At the HSE level, SbPO4 (Cmcm) shows a unit cell volume of 335.8 Å³ and a number of formula units Z of 4.
At the r²SCAN+U level, LiGaMo₄O₈ (lithium gallium molybdenum oxide) (F-43m, no. 216) shows a unit cell volume (56 atoms) of 660.2 Å³.
At the MACE-MPA-0 (machine-learned potential) level, La₃NiO (lanthanum nickel oxide) (Pm-3m, no. 221) shows a unit cell volume of 122.4 Å³ and a number of atoms in the cell of 5.
At the GGA-PBE level, Cs₂MoO₄ (cesium molybdenum oxide) (P-3m1, no. 164) shows a unit cell volume of 355.0 Å³ and a number of formula units Z of 2.
According to GGA-PBEsol, Ti3IrSi4 (Pm) has a unit cell volume (Z = 1) of 113.0 Å³.
At the r²SCAN level, In (I4/mmm, no. 139) shows a unit cell volume (2 atoms) of 52.61 Å³ and a volume per atom of 26.30 Å³.
According to WC, ZnMgSSe (P4/mmm, no. 123) has a unit cell volume of 73.35 Å³ and a number of formula units Z of 1.
According to r²SCAN+rVV10, CdGa2Br2Cl6 (P-3) has a unit cell volume of 318.8 Å³ and a number of atoms in the cell of 11.
At the PET-OMat-S (machine-learned potential) level, Ca2HgP2 (I4/mmm) shows a unit cell volume of 275.6 Å³, a number of formula units Z of 2 and a volume per atom of 27.56 Å³.
At the MACE-MPA-0 (machine-learned potential) level, the Hf-Ti-Co-Au compound HfTi₃Co₂Au₂ (Cm, no. 8) shows a unit cell volume of 513.1 Å³ and a number of atoms in the cell of 32.
According to r²SCAN+rVV10, BaTeCl₆ (P6₃/m, no. 176) has a unit cell volume (16 atoms) of 495.0 Å³.
At the r²SCAN level, double perovskite IrNiLa₂O₆ shows a unit cell volume of 248.4 Å³ and a number of atoms in the cell of 20.
At the r²SCAN+rVV10 level, CdMgSeS (R3m, no. 160) shows a unit cell volume (hexagonal axes) of 304.9 Å³ and a number of atoms in the cell of 12.
According to r²SCAN+D3(BJ), C₈H₁₂P₄ (P-1, no. 2) has a unit cell volume of 297.3 Å³ and a number of atoms in the cell of 24.
According to GGA-PBE, RuZrPbBaO₆ (P4mm, no. 99) has a unit cell volume (10 atoms) of 140.8 Å³ and a volume per atom of 14.08 Å³.
According to DFT-LDA, CaZrN₂ (calcium zirconium nitride) (R-3m, no. 166) has a unit cell volume (hexagonal axes) of 152.0 Å³, a number of formula units Z of 3 and a volume per atom of 12.67 Å³.
At the r²SCAN level, the Mn-Pt-Fe compound MnPt₅Fe₂ (I4/mmm, no. 139) (remark: not the ground state) shows a unit cell volume (16 atoms) of 233.3 Å³.
At the PBEsol+D3 level, delafossite CuAlO2 (R-3m) shows a unit cell volume (hexagonal axes) of 117.6 Å³ and a number of formula units Z of 3.
At the LAK level, perovskite CoKF₃ shows a unit cell volume of 67.50 Å³ and a number of atoms in the cell of 5.
According to GFN1-xTB (tight binding), Ga₃In₂As₄Sb (Cm, no. 8) has a unit cell volume of 510.2 Å³ and a number of formula units Z of 2.
At the r²SCAN level, Bi₂ZnMgPd₈Mn₄ (C2/m, no. 12) shows a unit cell volume (32 atoms) of 526.2 Å³.
According to PET-OMat-S+D3(BJ) (machine-learned potential), Al₃As₂Sb (C222, no. 21) has a unit cell volume (Z = 4) of 594.7 Å³.
According to GGA-PBE, the Ta-W-Al compound TaWAl (P-6m2, no. 187) has a unit cell volume (Z = 1) of 51.09 Å³.
According to HSE, Ti₂La₄N₄TeS₃ (Amm2, no. 38) has a unit cell volume of 535.8 Å³ and a number of formula units Z of 2.